Calculated properties

compound  symmetry  system  functional  remark  result
Pt3VZn2  P4/mmm, no. 123  -  r2SCAN+D3(BJ)-ATM  -  electronic DOS in a window of about ±0.2 eV centered on the Fermi energy 0.498 states/eV per atom
Bi4Cd5Sr  P-3m1, no. 164  +1% [11-20] uniaxial strain, lateral dimensions fixed  hybrid DFT (HSE06)  -  electronic DOS in a window of about ±0.2 eV centered on the Fermi energy 0.185 states/eV per atom
NbVSi  P4/nmm  -  DFT-PBEsol  -  electronic DOS in a window of about ±0.2 eV centered on the Fermi energy 0.524 states/eV per atom; unscreened plasma energy averaged over polarisation directions 4.034 eV; intraband plasma frequency ωp (E ∥ ab) 4.027 eV; intraband plasma energy for polarisation parallel to the c axis 4.048 eV; ρ0λ averaged over transport directions 13.48 10⁻¹⁶ Ω m²; basal-plane ρλ 13.65 10⁻¹⁶ Ω m²
Fe4IrCuGe2  P-4m2  -  HISS  -  electronic DOS in a window of about ±0.2 eV centered on the Fermi energy 0.193 states/eV per atom; spin polarization near the Fermi level 14.76 %; maximum spin magnetic moment on a single atom 3.294 μB
SrCoS2  P4/nmm  -  DFT (r2SCAN)  doubtful: the cells may be in different spin or electronic states, so their differences needn't come from the stated change  electronic DOS in a window of about ±0.2 eV centered on the Fermi energy 0.581 states/eV per atom
Pt2NiAl3  R3m  -  DFT (r2SCAN)  -  electronic DOS in a window of about ±0.2 eV centered on the Fermi energy 0.453 states/eV per atom
Ba2CaMnO6  Fm-3m, no. 225  -  rMS-RPBEl  -  electronic DOS in a window of about ±0.2 eV centered on the Fermi energy 0.891 states/eV per atom; spin polarization near the Fermi level 96.80 %; maximum spin magnetic moment on a single atom 2.028 μB
TaPtZn2  P4mm  (110) surface, 6.0 Å film  DFT (r2SCAN)  -  electronic DOS in a window of about ±0.2 eV centered on the Fermi energy 0.463 states/eV per atom
CaIrO3  P6322, no. 182  pressurized to 6 GPa  hybrid DFT (HSE06)  -  electronic DOS in a window of about ±0.2 eV centered on the Fermi energy 0.364 states/eV per atom
AlAuNiPd3  P-6m2, no. 187  -  LDA+SOC  doubtful  electronic DOS in a window of about ±0.2 eV centered on the Fermi energy 0.504 states/eV per atom
body-centered cubic Ag  -  pressurized to 7.5 GPa  DFT (LDA)  -  electronic DOS in a window of about ±0.2 eV centered on the Fermi energy 0.259 states/eV per atom; ⟨vF⟩ 14.28 10⁵ m/s
AlPt6Sc  P4/mmm, no. 123  -  BEEF-vdW  -  electronic DOS in a window of about ±0.2 eV centered on the Fermi energy 0.679 states/eV per atom
(111)-oriented AsNi2 surface  Fm-3m, no. 225  d_slab = 15.6 Å  DFT-PBEsol  -  electronic DOS in a window of about ±0.2 eV centered on the Fermi energy 0.835 states/eV per atom
Ge4MoW  Cmmm, no. 65  -  OFR2  -  electronic DOS in a window of about ±0.2 eV centered on the Fermi energy 0.233 states/eV per atom
B2La2NiPtRh4  I4/mmm, no. 139  -  hybrid DFT (HSE06)  -  electronic DOS in a window of about ±0.2 eV centered on the Fermi energy 0.094 states/eV per atom; polycrystalline shear modulus in the Voigt-Reuss-Hill approximation 64.39 GPa; Hill Young's modulus EH 172.3 GPa; elastic constant C11 282.6 GPa; elastic constant C12 138.9 GPa; elastic constant C13 112.5 GPa
AsSc4SnTe2  P2/m, no. 10  -  hybrid DFT (HSE06)  -  electronic DOS in a window of about ±0.2 eV centered on the Fermi energy 0.303 states/eV per atom
TaAu3  P4/mmm  -  mBEEF  -  electronic DOS in a window of about ±0.2 eV centered on the Fermi energy 0.505 states/eV per atom; ⟨vF⟩ 6.943 10⁵ m/s
Sc6In2N  Fm-3m  +3% biaxial strain in the (111) plane  hybrid DFT (HSE06)  -  electronic DOS in a window of about ±0.2 eV centered on the Fermi energy 0.793 states/eV per atom
C4GeSi3Sn2  Imm2, no. 44  -  mBEEF  -  electronic DOS in a window of about ±0.2 eV centered on the Fermi energy 0.222 states/eV per atom
(100)-oriented AlCoNb surface  Pnma, no. 62  d_slab = 12.1 Å  r2SCAN+rVV10  -  electronic DOS in a window of about ±0.2 eV centered on the Fermi energy 0.848 states/eV per atom
Ag8Cr  I4/mmm, no. 139  -  DFT (r2SCAN)  -  electronic DOS in a window of about ±0.2 eV centered on the Fermi energy 0.271 states/eV per atom; spin polarization near the Fermi level -11.50 %; maximum spin magnetic moment on a single atom 4.126 μB
HfSe2TaTe2  Cm, no. 8  -  DFT (LDA)  -  electronic DOS in a window of about ±0.2 eV centered on the Fermi energy 0.438 states/eV per atom
Cu4P2Sc  -  (11-20)-oriented film, ≈8-Å-thick layer with the outermost Cu substituted by Co, indices in the ordered crystal's lattice basis  hybrid DFT (HSE06)  -  electronic DOS in a window of about ±0.2 eV centered on the Fermi energy 0.204 states/eV per atom; spin polarization near the Fermi level -18.42 %; maximum spin magnetic moment on a single atom 1.889 μB
infinite-layer nickelate GdNiO2  -  -  mBEEF  -  electronic DOS in a window of about ±0.2 eV centered on the Fermi energy 0.126 states/eV per atom; spin polarization near the Fermi level 50.52 %; maximum spin magnetic moment on a single atom 6.814 μB